DFT results

| formula | symmetry | system | theory | remark | result |
|---|---|---|---|---|---|
| La2Ga3Al | Fmmm | - | r2SCAN | metallic, and in good metals electrons carry most of the heat | K/G 1.27; vl 4.99 km/s; transverse acoustic velocity 3.09 km/s; average sound speed v_avg 3.41 km/s; Debye temperature 350 K; amorphous limit of the lattice thermal conductivity 0.74 W m-1 K-1 |
| Sc3MgIr8 | P3m1 | - | r2SCAN | - | Vzz(Mg) -0.25 ×10²¹ V/m²; ηQ(Mg) 0.00; size of the Mg NMR quadrupolar coupling CQ 1.21 MHz; Mg NQR frequency ν_NQR (highest line) 0.363 MHz |
| rhombohedral Zr2Co3Ni | No. 166 | - | SevenNet-l3i5 (machine-learned potential) | - | isotropic shear modulus μ (Hill approximation) 50.47 GPa; E_Hill 138.2 GPa; C11 256.4 GPa; C12 142.1 GPa; C13 133.0 GPa; C33 252.7 GPa |
| ZnGaAlSe4 | I-4 | holes | HSE06 with spin–orbit coupling | - | Seebeck coefficient (1e+18 cm⁻³ doping, 300 K) 542 uV/K; Seebeck coefficient (1e+19 cm⁻³ doping, 300 K) 346 uV/K; Seebeck coefficient (1e+20 cm⁻³ doping, 300 K) 166 uV/K; Seebeck coefficient (1e+21 cm⁻³ doping, 300 K) 60 uV/K |
| orthorhombic TaNbGe | No. 69 | - | HSE06 | - | wavenumber of the lowest-lying optical phonon at the Brillouin zone centre (negative if imaginary) 38.99 cm^-1 |
| cubic Zn4Te3Se | No. 215 | fluorine on the tellurium site (F_Te) | r2SCAN+rVV10 with HSE06 band edges | - | ZPL of the conduction-band-to-defect transition (initial charge state 0) 1.25 eV; relaxation energy for electron capture in charge state 0 0.97 eV; mean phonon energy of the q → q − 1 electron-capture transition with q = 0 15 meV; lower bound on the Huang–Rhys factor S for electron capture in charge state 0 63.0; classical barrier for nonradiative electron capture in the 0 charge state 0.02 eV |
| monoclinic sodium yttrium diphosphate | No. 4 | - | r2SCAN | - | distance to the convex hull 21 meV/atom; cohesive energy 5.77 eV/atom; ρ_calc 3.10 g/cm³ |
| cubic ScPdCu4 | No. 216 | - | r2SCAN | - | real part of the relative permittivity at 633 nm -2.7; dielectric loss factor ε″ at 633 nm wavelength 19 |
| orthorhombic TaW2 | No. 63 | - | r2SCAN | - | Ta 5d projected DOS at the Fermi level (states/eV per Ta atom) 0.31; W 5d projected DOS at the Fermi level (states/eV per W atom) 0.29 |
| Y2GaSnGe | Pmmn | - | r2SCAN | - | real part of the relative permittivity at 633 nm -0.29; dielectric loss factor ε″ at 633 nm wavelength 18 |
| AgIn | P6/mmm | neutral Ag-on-In antisite (site 1 of 2), 36-atom cell | r2SCAN | - | mean density of states in a window of roughly ±0.4 eV centred on EF 0.335 states/eV per atom |
| GaCrCl2F | P4/mmm | - | r2SCAN+U | - | valence-band separation Ev1 − Ev2 within the VBM spin channel 0.89 eV |
| Hf4SnS9Se | P3m1 | at 6 GPa | LDA | doubtful: the gap is so narrow that the bands may be crossed or inverted | calculated lowest direct bandgap 1.186 eV |
| monoclinic CeIn2GaBr6 | No. 14 | - | r2SCAN+U | - | formation energy -1.29 eV/atom |
| orthorhombic Mg3CdO4 | No. 31 | temperature: 300 K | r2SCAN | - | κph ∥ a 20 W m-1 K-1; phonon thermal conductivity along b 19 W m-1 K-1; lattice thermal conductivity along the c axis 25 W m-1 K-1 |
| amorphous Si70W15Zr15 oxide | - | - | r2SCAN with HSE06's shift | a learned potential made the glass | calculated Tauc gap 4.183 eV; refractive index at 633 nm 1.676 |
| orthorhombic W2Re | No. 65 | - | r2SCAN | - | wavenumber of the lowest-lying optical phonon at the Brillouin zone centre (negative if imaginary) 90.49 cm^-1 |
| orthorhombic SrNiF4 | No. 63 | - | HSE06 | - | largest magnitude of the magnetisation integrated over one Ni-centred atomic sphere 1.73 μB |
| orthorhombic HoNiGa4 | No. 63 | spin-restricted | r2SCAN | - | ρ_calc 8.38 g/cm³; DOS at the Fermi level 0.291 per eV per atom |
| orthorhombic BaY2Te4 | No. 62 | temperature: 600 K | r2SCAN+rVV10 | - | third- to second-order force ratio F3/F2 in percent at classical thermal displacements 28; percentage contribution of four-phonon processes to the scattering of heat-carrying phonons 14; Wigner coherence term as a percentage of total κL 22 |
| tetragonal MgIrTaO6 | No. 102 | temperature: 600 K | r2SCAN | - | third- to second-order force ratio F3/F2 in percent at classical thermal displacements 21; percentage contribution of four-phonon processes to the scattering of heat-carrying phonons 9; Wigner coherence term as a percentage of total κL 12 |
| Y5As3 | P63/mcm | - | r2SCAN | - | ΘCW 154 K |
| tetragonal BaMgSb2 | No. 129 | - | r2SCAN+rVV10 | - | luminous transmittance of a 10 nm thick film 64 %; bandwidth of hyperbolic dispersion 1.29 eV; average interband contribution to Im(ε) in the 800–2500 nm range 4.7 |
| La5Al | C2/m | - | r2SCAN | - | shear elastic modulus 16.7 GPa; Young's modulus E 41.0 GPa; transverse contraction ratio 0.23; ρ_calc 5.70 g/cm³; inverse volume compressibility 25.0 GPa; universal elastic anisotropy index 1.2 |
| monoclinic Cd2GeSn3Se6 | No. 12 | - | r2SCAN | - | average bond length from Cd to its 6 closest atoms 2.926 Å; average bond length from Ge to its 6 closest atoms 2.917 Å |
| orthorhombic Ta2ZrTiN4 | No. 65 | - | PET-MAD-S 1.6 (machine-learned potential) | - | wavenumber of the lowest-lying optical phonon at the Brillouin zone centre (negative if imaginary) -182.0 cm^-1 |
| alpha-SnO | P4/nmm | - | r2SCAN+rVV10 | with spin-orbit coupling | signed distance to the hull of all other phases (positive above) 45 meV/atom |
| orthorhombic Y2PtCu | No. 26 | - | r2SCAN | - | shear elastic modulus 30.2 GPa; Young's modulus E 81.7 GPa; transverse contraction ratio 0.35; ρ_calc 8.29 g/cm³; inverse volume compressibility 91.3 GPa; universal elastic anisotropy index 0.16 |
| W6Mo3Cr3C7N5 | P1 | +1% biaxial strain in the (001) plane | r2SCAN | - | lattice parameter a 4.974 Å; cell length b 4.974 Å; c lattice constant 11.10 Å; ρ_calc 11.87 g/cm³; mean NN distance 2.122 Å; minimum distance from W to its nearest neighbors 2.140 Å |
| monoclinic AlAsSe4 | No. 15 | - | r2SCAN+rVV10 | - | calculated smallest direct band-gap energy Eg,dir 1.02 eV |
| CaRu2Al9 | P6/mmm | - | r2SCAN | - | ρλ along the worst axis 47.4 ×10⁻¹⁶ Ω m² |
| tetragonal Nb2TeSe8 | No. 97 | - | r2SCAN+rVV10 | - | average volume per atom 26.3 A^3/atom |